Computed values

According to r2SCAN, LiCuZn₄Al₂O₈ in Pm, No. 6 has a magnetic moment of 0.00 μB per formula unit.
At the r2SCAN level, alpha-sodium ferrite in R-3m, No. 166 shows a magnetic moment of 0.00 μB/formula unit.
At the r2SCAN+rVV10 level, AgMg₂AlS₄ in Cmmm, No. 65 shows a magnetic moment of 0.00 μB per formula unit.
According to r2SCAN+rVV10, Bi₂SnTe₅ in P-3m1, No. 164 has a net magnetic moment of 0.00 μB/formula unit.
At the r2SCAN level, MgAg₆Zn₆ in Immm, No. 71 shows a net moment of 0.00 μB per formula unit.
According to r2SCAN+rVV10, Ba₈CuN₂ in C2/m, No. 12 has a magnetic moment of 0.62 μB/formula unit.
At the PBEsol+SOC level, Pb₂RuBiO₆ in Fm-3m, No. 225 (remark: another spin order may be lower) shows a net moment of 2.86 μB/formula unit.
At the r2SCAN level, CrSn₄ in Im-3m, No. 229 (remark: another spin order may be lower) shows a net moment of 3.03 μB per formula unit.
At the r2SCAN+U level, MgNi₄O₅(O₂)₂ in P2/c, No. 13 shows a total spin moment of 8.00 μB per formula unit.
According to r2SCAN+rVV10, potassium hexafluorotantalate in P4₂/mcm, No. 132 has a total spin moment of 0.00 μB per formula unit.
According to r2SCAN, Cs2Ti2NbTe5 in P-6m2 (remark: the magnetic order is undecided) has a total magnetic moment of 0.00 μB/formula unit.
According to r2SCAN+rVV10, Al₄SnGeSb₄ in R3m, No. 160 has a net magnetic moment of 0.00 μB per formula unit.
According to r2SCAN, AcWN₃ in R3m, No. 160 has a total magnetic moment of 0.00 μB per formula unit.
According to r2SCAN+U, Fe₄OF₇ in P2₁, No. 4 has a magnetic moment of 0.00 μB per formula unit.
According to r2SCAN+rVV10, Cd₂AsI in P3m1, No. 156 has a total spin moment of 0.00 μB/formula unit.
At the PBE+U level, Bi₄CrCo₃O₁₂ in R3, No. 146 (remark: another spin order may be lower) shows a net moment of 2.94 μB per formula unit.